{"compound": "CaLaAlS4", "space_group": "P21/m", "method": "DFT (r2SCAN)", "conventional cell volume (Z = 2) [Å³]": 329.7, "volume per atom [Å³]": 23.55}
{"compound": "CaF2", "space_group": "Fm-3m", "method": "hybrid DFT (HSE06)", "conventional cell volume [Å³]": 164.3, "number of atoms in the cell": 12}
{"compound": "Al3P2As", "space_group": "P3m1", "method": "DFT-PBEsol", "unit cell volume (6 atoms) [Å³]": 127.5}
{"compound": "In₂Al₅Sb₆As", "space_group": "#160", "method": "PET-MAD-S 1.6 (machine-learned potential)", "cell volume (hexagonal axes, Z = 3) [Å³]": 1261}